* Cu2NbVO6 in R3: DFT-r2SCAN unit cell volume (hexagonal axes, Z = 3) 317.5 Å³
* trigonal TiCo2NiSi5 in #156: DFT-r2SCAN unit cell volume (9 atoms) 118.6 Å³
* orthorhombic Ag3Al5 in #25: DFT-PBEsol unit cell volume (8 atoms) 129.9 Å³, volume per atom 16.24 Å³
* tetragonal Nb4Co4Ga2SbAs in #82: DFT-r2SCAN unit cell volume 378.3 Å³, number of formula units Z 2
* monoclinic Y3AgO6 in #10: DFT-r2SCAN unit cell volume 133.7 Å³, number of atoms in the cell 10
* orthorhombic BaCdPt2In in #22: r2SCAN+D3(BJ)-ATM unit cell volume (Z = 4) 474.2 Å³
* orthorhombic ScSeF in #63: DFT-r2SCAN unit cell volume (Z = 4) 219.1 Å³
* orthorhombic ZnHg2Te3 in #36: MACE-MPA-0+D3(BJ) (machine-learned potential) unit cell volume (Z = 4) 787.1 Å³, volume per atom 32.80 Å³
* tetragonal Cs2ZnF4 in #139: DFT-r2SCAN unit cell volume (14 atoms) 263.9 Å³
* rhombohedral CaCu3SnTc3O12 in #148: r2SCAN+U unit cell volume (hexagonal axes, 60 atoms) 644.4 Å³
* hexagonal TiRuS3 in #182: r2SCAN+rVV10 unit cell volume 160.7 Å³, number of atoms in the cell 10
* trigonal MgHg5S3Se3 in #156: WC unit cell volume (Z = 1) 321.4 Å³
* trigonal GaAl2Sb3 in #156: PBEsol+D3 unit cell volume (6 atoms) 171.0 Å³, volume per atom 28.50 Å³
* orthorhombic Na4CuAgSb2 in #38: r2SCAN+rVV10 unit cell volume 793.0 Å³, number of atoms in the cell 32
* tetragonal MgIn2SiN4 in #121: DFT-r2SCAN unit cell volume (Z = 2) 207.1 Å³, volume per atom 12.94 Å³
* monoclinic Lu2WO6 in #13: r2SCANh unit cell volume (36 atoms) 427.3 Å³, volume per atom 11.87 Å³
* cubic MgAgCdSn in #216: PET-OMAD-S (machine-learned potential) unit cell volume 333.7 Å³, number of atoms in the cell 16, volume per atom 20.86 Å³
* reidite (ZrSiO4) in I41/a: HSEsol unit cell volume (Z = 4) 230.2 Å³, volume per atom 9.590 Å³
* CoPtFe in P3m1: PET-OMat-S (machine-learned potential) unit cell volume (3 atoms) 39.27 Å³
* tetragonal Co2NiAl in #123: DFT-HSE06 unit cell volume 46.87 Å³, number of formula units Z 1, volume per atom 11.72 Å³
* Al3BP3Sb in P3m1: DFT-PBEsol unit cell volume (Z = 1) 159.8 Å³, volume per atom 19.97 Å³
* tetragonal Zr2NbPt9 in #123: DFT-r2SCAN unit cell volume 193.0 Å³, number of atoms in the cell 12
* KNaTiF6 in P212121: DFT-r2SCAN unit cell volume 546.8 Å³, number of atoms in the cell 36
* CaBe2O3 in Cmc21: DFT-r2SCAN unit cell volume (Z = 4) 217.7 Å³, volume per atom 9.070 Å³